First-principles data

Li2TaO3 in C2/m / HSE06+SOC / thermopower of the undoped material at 900 K assuming DOS-proportional scattering: 142 μV K⁻¹
K2NaTlP2 in Ibam, orthorhombic / r2SCAN+rVV10 / effective electron mass in the a direction: 0.57 mₑ / electron effective mass along [010]: 1.3 mₑ / conduction-band effective mass along c: 1.7 mₑ